DFT results

Task: estimate the r2SCAN+rVV10 with HSE06 band edges result for an oxygen-for-selenium substitution (O_Se) in GaSe2 [P1, #1] (site 1a at 0.84 0.42 0.97, in the growth that favours it most).
Answer: formation energy ΔEf with the Fermi level at the center of the bandgap 1.04 eV

Q: What does r2SCAN with HSE06 band edges give for interstitial H in γ-Y2Si2O7 [P21/c] (in the growth that favours it most)?
A: The formation energy ΔEf with the Fermi level at the center of the bandgap is 1.40 eV.

Q: What does r2SCAN+rVV10 with HSE06 band edges give for a sulfur-for-oxygen substitution (S_O) in Bi(HSeO3)(SeO3) [Cc, #9] (site 4a at 0.24 0.23 0.13, in the growth that favours it most) (remark: further charges may be stable)?
A: The formation energy ΔEf with the Fermi level at the center of the bandgap is 3.75 eV.

Q: What does r2SCAN with HSE06 band edges give for a hydrogen interstitial (H_i) in anticotunnite dilithium oxide (in the growth that favours it most)?
A: The formation energy ΔEf with the Fermi level at the center of the bandgap is 2.37 eV.

Task: estimate the r2SCAN+rVV10 with HSE06 band edges result for a sulfur monovacancy (V_S) in Ba3S4I2 [C2/c, #15] (site 8f at 0.2 0.29 0.4, in equilibrium with the phases into which the crystal would decompose) (remark: further charges may be stable).
Answer: formation energy ΔEf with the Fermi level at the center of the bandgap 0.92 eV

Task: estimate the r2SCAN with HSE06 band edges result for an arsenic-for-oxygen substitution (As_O) in sapphire (aluminum(III) oxide) (in the growth that favours it most) (remark: further charges may be stable).
Answer: formation energy ΔEf with the Fermi level at the center of the bandgap 8.00 eV

Task: estimate the r2SCAN with HSE06 band edges result for Ni on Mg's site in MgSb2O4 [P42/mbc] (in the growth that favours it most).
Answer: formation energy ΔEf with the Fermi level at the center of the bandgap 0.08 eV

Q: What does r2SCAN with HSE06 band edges give for a lithium-for-magnesium substitution (Li_Mg) in Ag2MgSnS4 [I-4, #82] (in the growth that favours it most)?
A: The formation energy ΔEf with the Fermi level at the center of the bandgap is 0.24 eV.

Task: estimate the r2SCAN with HSE06 band edges result for a fluorine-on-oxygen antisite (F_O) in Sc(TeO3)F [Pnna, #52] (site 8e at 0.06 0.55 0.59, in the growth that favours it most).
Answer: formation energy ΔEf with the Fermi level at the center of the bandgap 0.61 eV

Task: estimate the r2SCAN+rVV10 with HSE06 band edges result for a fluorine-for-selenium substitution (F_Se) in bismuth diselenide [C2/m, #12] (site 4i at 0.35 0 0.39, in the growth that favours it most).
Answer: formation energy ΔEf with the Fermi level at the center of the bandgap 0.77 eV

Task: estimate the r2SCAN with HSE06 band edges result for Li on Zn's site in CdZn4S5 [P3m1] (site 1b at 1/3 2/3 0.1, in the growth that favours it most) (remark: further charges may be stable).
Answer: formation energy ΔEf with the Fermi level at the center of the bandgap -0.23 eV

Task: estimate the r2SCAN with HSE06 band edges result for a chlorine-for-oxygen substitution (Cl_O) in burpalite (Na2CaZrSi2O7F2) (site 4e at 0.13 0.52 0.23, in the growth that favours it most) (remark: further charges may be stable).
Answer: formation energy ΔEf with the Fermi level at the center of the bandgap 1.30 eV

Q: What does r2SCAN with HSE06 band edges give for a phosphorus-for-silicon substitution (P_Si) in MgSi2B12 [Pnma, #62] (site 4c at 0.42 0.25 0.1, in the growth that favours it most)?
A: The formation energy ΔEf with the Fermi level at the center of the bandgap is 0.72 eV.

Task: estimate the r2SCAN with HSE06 band edges result for a hydrogen interstitial (H_i) in BaSi4O9 [P-6c2, #188] (in the growth that favours it most).
Answer: formation energy ΔEf with the Fermi level at the center of the bandgap 1.53 eV

Task: estimate the r2SCAN with HSE06 band edges result for a magnesium-for-gallium substitution (Mg_Ga) in beta-gallium sesquioxide [C2/m, #12] (site 4i at 0.34 0 0.19, in the growth that favours it most) (remark: further charges may be stable).
Answer: formation energy ΔEf with the Fermi level at the center of the bandgap 1.02 eV

Task: estimate the r2SCAN with HSE06 band edges result for interstitial oxygen (O_i) in Ag3BiO3 [I4_1, #80] (in equilibrium with the phases into which the crystal would decompose) (remark: further charges may be stable).
Answer: formation energy ΔEf with the Fermi level at the center of the bandgap 1.10 eV

Q: What does r2SCAN with HSE06 band edges give for a silicon-for-boron substitution (Si_B) in Na2Ca3B5O8(SO4)2(OH)2Cl [C2/c, #15] (site 8f at 0.17 0.01 0.82, in the growth that favours it most)?
A: The formation energy ΔEf with the Fermi level at the center of the bandgap is 1.57 eV.

Task: estimate the r2SCAN+rVV10 with HSE06 band edges result for As on Se's site in SiSe2 [I-42d] (in the growth that favours it most).
Answer: formation energy ΔEf with the Fermi level at the center of the bandgap 0.94 eV

Task: estimate the r2SCAN with HSE06 band edges result for an antimony-for-tellurium substitution (Sb_Te) in Ba2CaTeO6 [Fm-3m, #225] (in the growth that favours it most).
Answer: formation energy ΔEf with the Fermi level at the center of the bandgap -1.07 eV

Q: What does r2SCAN with HSE06 band edges give for a nitrogen-on-silicon antisite (N_Si) in LiSi2N3 [Cmc2_1, #36] (in the growth that favours it most)?
A: The formation energy ΔEf with the Fermi level at the center of the bandgap is 7.72 eV.

Q: What does r2SCAN+rVV10 with HSE06 band edges give for a mercury monovacancy (V_Hg) in HgCd3S4 [P-43m, #215] (in the growth that favours it most) (remark: further charges may be stable)?
A: The formation energy ΔEf with the Fermi level at the center of the bandgap is 2.25 eV.

Task: estimate the r2SCAN with HSE06 band edges result for interstitial germanium (Ge_i) in orthorhombic magnesium germanium nitride (in the growth that favours it most).
Answer: formation energy ΔEf with the Fermi level at the center of the bandgap 6.29 eV

Q: What does r2SCAN+rVV10 with HSE06 band edges give for a hafnium-for-cadmium substitution (Hf_Cd) in wurtzite cadmium(II) selenide (in the growth that favours it most) (remark: further charges may be stable)?
A: The formation energy ΔEf with the Fermi level at the center of the bandgap is 0.36 eV.

Q: What does r2SCAN+rVV10 with HSE06 band edges give for a lithium-for-lead substitution (Li_Pb) in orthorhombic plumbous oxide (in the growth that favours it most) (remark: further charges may be stable)?
A: The formation energy ΔEf with the Fermi level at the center of the bandgap is 0.62 eV.